First-principles data

- VCrC<sub>2</sub> in R-3m, No. 166: r2SCAN meta-GGA Young's modulus E 490 GPa, negative ratio of transverse to axial strain 0.21, ρ 5.93 g cm⁻³, B 283 GPa, elastic anisotropy index Aᵁ 0.04, B/G 1.40
- Si<sub>0.92</sub>H<sub>0.08</sub> glass (density 2.207 g/cm³): r2SCAN+rVV10 (remark: a learned potential made the glass) elastic modulus 106 GPa, average bond length d<sub>avg</sub> 2.362 Å, energy of formation ΔE<sub>f</sub> 0.241 eV/atom, pressure P -0.63 GPa
- ScTe5 in Cmcm: r2SCAN meta-GGA Young's modulus E 22 GPa
- Si<sub>66</sub>C<sub>29</sub>O<sub>5</sub> glass (density 2.501 g/cm³): r2SCAN+rVV10 (remark: a learned potential made the glass) elastic modulus 168.244 GPa, average bond length d<sub>avg</sub> 2.073 Å, energy of formation ΔE<sub>f</sub> 0.024 eV/atom, pressure P -4.756 GPa
- Si<sub>0.22</sub>C<sub>0.42</sub>H<sub>0.36</sub> glass (density 2.080 g/cm³): r2SCAN+rVV10 (remark: a learned potential made the glass) elastic modulus 134.033 GPa, average bond length d<sub>avg</sub> 1.829 Å, energy of formation ΔE<sub>f</sub> 0.059 eV/atom, pressure P -0.439 GPa
- amorphous C52Si24N14O10 at 2.413 g/cm³: r2SCAN+rVV10 (remark: a learned potential made the glass) elastic modulus 183.995 GPa, average coordination number 3.173, average bond length d<sub>avg</sub> 1.642 Å, energy of formation ΔE<sub>f</sub> -0.300 eV/atom, pressure P -2.302 GPa
- CrCoP in Pnma, No. 62: r2SCAN meta-GGA Young's modulus E 281 GPa
- Si<sub>0.59</sub>C<sub>0.13</sub>H<sub>0.28</sub> glass (density 1.970 g/cm³): r2SCAN+rVV10 (remark: a learned potential made the glass) elastic modulus 75.760 GPa, average bond length d<sub>avg</sub> 2.255 Å, energy of formation ΔE<sub>f</sub> 0.180 eV/atom, pressure P -0.807 GPa